Simulation summary

Crystal & Space group & Case & Theory & Result \\
\hline
K2SnGeH6 & Pm & gap: G0W0, wavelength: 1550, thickness: 500 & r2SCAN+rVV10 with independent particles and G0W0's gap, at long wavelengths & long-wave refractive index by independent particles 1.93; long-wave birefringence by independent particles 0.067 \\
scheelite-type YVO₄ & I4₁/a & temperature: 600 & Boltzmann equation in PET-MAD, on a structure that the potential relaxed and DFT didn't & mean lattice thermal conductivity at 600 K by the Boltzmann equation in a learned potential 4.08 W/(m K); lattice thermal conductivity in its best direction at 600 K by the Boltzmann equation in a learned potential 4.46 W/(m K); lattice thermal conductivity in its worst direction at 600 K by the Boltzmann equation in a learned potential 3.31 W/(m K); ratio of the best direction's lattice thermal conductivity to the worst's at 600 K by the Boltzmann equation in a learned potential 1.35; mean lattice thermal conductivity with one isotope of each element at 600 K by the Boltzmann equation in a learned potential 4.08 W/(m K); mean width of the phonons, as a share of their frequency, at 600 K by the Boltzmann equation in a learned potential 3.4 % \\